## Sb on AlGaSb2(001)
DFT-r2SCAN results
interface energy: 0.69 J/m²

## GaAs(110) with a Hf3Si2 overlayer
DFT-r2SCAN results
interface energy: 0.88 J/m²

## Si(111) with an Ir2Si overlayer, with C segregation
DFT-r2SCAN results
interface energy: 0.20 J/m²

## β-Ga2O3(100) with a Zr5Pb3 overlayer
DFT-r2SCAN results
interface energy: -2.64 J/m²

## Pd on InGaP2(110)
DFT-r2SCAN results
interface energy: -2.31 J/m²

## Cd2SeTe(001) with a MoIr3 overlayer
DFT-r2SCAN results
interface energy: 1.75 J/m²